Computed values

Calculations on CaMgCoH$_6$ (F$\bar{4}$3m, No. 216) with r2SCAN meta-GGA yield a unit cell volume (36 atoms) of 297.0 Å³.
Calculations on Ba$_2$SeTe (Pmmn, No. 59) with SCAN yield a unit cell volume (8 atoms) of 321.1 Å³.
With DFT-LDA, we obtain for orthorhombic LiNO2 (Imm2, no. 44) a unit cell volume of 74.70 Å³ and a number of formula units Z of 2.
Calculations on Cs$_2$Pd$_9$Pt$_4$Rh$_2$Te$_{30}$ (P$\bar{3}$1m, No. 162) with r2SCAN meta-GGA yield a unit cell volume of 1279 Å³ and a number of formula units Z of 1.
Calculations on HfZr$_2$CN$_2$ (Imm2, No. 44) with SevenNet-0 (machine-learned potential) yield a unit cell volume of 149.0 Å³ and a number of formula units Z of 2.
Calculations on Y2In2Se5S (Cm) with optB88-vdW yield a unit cell volume of 574.8 Å³, a number of formula units Z of 2 and a volume per atom of 28.74 Å³.
Calculations on CoNi4Au3 (Cmmm) with r2SCAN meta-GGA yield a unit cell volume of 212.6 Å³ and a number of atoms in the cell of 16.
With MACE-MPA-0 (machine-learned potential), we obtain for Hf$_3$CSb (Cmcm, No. 63) a unit cell volume of 359.2 Å³ and a number of atoms in the cell of 20.
With GGA-PBEsol, we obtain for Ir2CoGe4 (C2/m) a unit cell volume (Z = 2) of 225.1 Å³.
With GGA-PBEsol, we obtain for RuAl$_2$ (Fddd, No. 70) a unit cell volume of 328.9 Å³, a number of atoms in the cell of 24 and a volume per atom of 13.71 Å³.
Calculations on Ca4ZnCd (P4/nmm) with PET-MAD-S 1.6 (machine-learned potential) yield a unit cell volume of 380.3 Å³ and a number of formula units Z of 2.
With HSE03, we obtain for Ta2Mo (P4/mmm) a unit cell volume of 102.4 Å³ and a number of formula units Z of 2.